DFT results

NaMg2VF8 (Cmmm, #65) by r2SCAN+U → N_v at 300 K 1.4e+21 cm^-3, VB1–VB2 splitting in the spin channel of the VBM 0.00 eV, energy offset to the valence-band maximum of the other spin channel 2.68 eV
Zr2Cu2SnSiP2 (P-4m2, #115) by PET-MAD-S 1.6 (machine-learned potential) → E_f -0.7 eV atom⁻¹
C9H6Br3N (P-1, #2) by r2SCAN+rVV10 → energy separation ΔE to the next valence band 0.09 eV
Mn4BAs2 (I4/mcm, #140) by r²SCAN → V/N 13 A^3/atom